DFT results

SrGd2O4 (Pnma), interstitial Zn; r²SCAN (remark: with the framework broken); binding energy of a single interstitial Zn atom: -4.70 eV